{"compound": "ordered Cd₀.₆Zn₀.₄S₀.₈Te₀.₂", "space_group": "R3m", "method": "Stillinger-Weber (force field)", "lowest q = 0 optical phonon frequency ν_opt (minus sign if imaginary) [cm-1]": 45.27}
{"compound": "K₂ZnSe₂", "space_group": "Ibam", "system": "lattice parameters set to K₂ZnTe₂ values", "method": "DFT (r2SCAN)", "lowest q = 0 optical phonon frequency ν_opt (minus sign if imaginary) [cm-1]": 42.27}
{"compound": "Hf3ZrAl2", "space_group": "P-3m1", "method": "DFT (PBEsol)", "lowest q = 0 optical phonon frequency ν_opt (minus sign if imaginary) [cm-1]": 76.33, "ρ_ab (phonon-limited, 300 K) [uOhm cm]": 50.36, "ρ_ph(300 K) along c [uOhm cm]": 37.65, "EPC constant λ": 0.600, "300 K electron mean free path [nm]": 2.860}
{"compound": "SrBi₂HfO₆", "space_group": "R3", "method": "hybrid DFT (HSE06)", "lowest q = 0 optical phonon frequency ν_opt (minus sign if imaginary) [cm-1]": 73.54}
{"compound": "Hf2CGe", "space_group": "R3m", "method": "MACE-MPA-0 (machine-learned potential)", "lowest q = 0 optical phonon frequency ν_opt (minus sign if imaginary) [cm-1]": 88.67}
{"compound": "YCu4Al", "space_group": "F-43m", "method": "DFT (PBEsol)", "lowest q = 0 optical phonon frequency ν_opt (minus sign if imaginary) [cm-1]": 106.8}
{"compound": "Ta₇Mo", "space_group": "Cmmm", "system": "-2.4% biaxial strain parallel to (010)", "method": "PET-OMat-S (machine-learned potential)", "lowest q = 0 optical phonon frequency ν_opt (minus sign if imaginary) [cm-1]": 89.98}
{"compound": "Ca₃MgPBiI₂", "space_group": "Pm", "method": "PET-MAD-S 1.6+D3(BJ) (machine-learned potential)", "lowest q = 0 optical phonon frequency ν_opt (minus sign if imaginary) [cm-1]": 51.69}
{"compound": "Ta2AgPdAl2", "space_group": "C2/m", "system": "on the lattice of Ta2CuPdAl2", "method": "SevenNet-l3i5 (machine-learned potential)", "lowest q = 0 optical phonon frequency ν_opt (minus sign if imaginary) [cm-1]": 58.86}
{"compound": "Ni5Ag", "space_group": "P4/mmm", "system": "on the lattice of Ni5Cu", "method": "MACE-MPA-0 (machine-learned potential)", "lowest q = 0 optical phonon frequency ν_opt (minus sign if imaginary) [cm-1]": 96.05}
{"compound": "Pb4GeS4Se", "space_group": "R3m", "system": "on the lattice of Pb4SnS4Se", "method": "SevenNet-l3i5 (machine-learned potential)", "lowest q = 0 optical phonon frequency ν_opt (minus sign if imaginary) [cm-1]": -54.13}
{"compound": "ordered HgGe₀.₅Si₀.₅As₂", "space_group": "I4̄", "system": "uniaxial strain ε = +1% along [001]", "method": "DFT (r2SCAN)", "lowest q = 0 optical phonon frequency ν_opt (minus sign if imaginary) [cm-1]": 26.53}